DFT results

When Zr4Si4Te2SeS (I4mm) is calculated with r²SCAN, the cell volume is 491.3 Å³, the number of formula units Z is 2 and the volume per atom is 20.47 Å³. We ran PBEsol on TlIn3Se4 (P4/nbm) and found that its cell volume (Z = 2) is 429.1 Å³ and its volume per atom is 26.82 Å³. We ran r²SCAN+rVV10 on GeSb4S7 (P21/m) and found that its cell volume is 583.9 Å³ and its number of atoms in the cell is 24. We ran r²SCAN on CsLi2Sb (R-3m) and found that its cell volume (hexagonal axes, 12 atoms) is 390.4 Å³. When Hf2TiGeO8 (Cm) is calculated with PBEsol, the cell volume is 309.9 Å³ and the number of formula units Z is 2. When RbLi₂BrCl₂ (Immm, No. 71) is calculated with vdW-DF-cx, the cell volume (Z = 2) is 298.1 Å³ and the volume per atom is 24.84 Å³. We ran GAM on ScPtPdIn (Imm2) and found that its cell volume (8 atoms) is 146.4 Å³. When Pb4ZnS4Se (R3m) is calculated with HSE06, the cell volume (hexagonal axes, Z = 3) is 762.9 Å³. When Cu₃Mg₄HfO₁₂ (Im3̄, No. 204) is calculated with r²SCAN, the cell volume is 396.4 Å³ and the number of atoms in the cell is 40. We ran PET-OMat-S (machine-learned potential) on PtNiSi₄ (R3̄m, No. 166) and found that its cell volume (hexagonal axes, Z = 3) is 269.1 Å³ and its volume per atom is 14.95 Å³. When Fe5Be2P (I4/mcm) is calculated with r²SCAN, the cell volume (32 atoms) is 335.0 Å³ and the volume per atom is 10.47 Å³. When MnCo₇ (Fm3̄m, No. 225) is calculated with MEAM (force field), the cell volume (Z = 4) is 355.5 Å³ and the volume per atom is 11.11 Å³.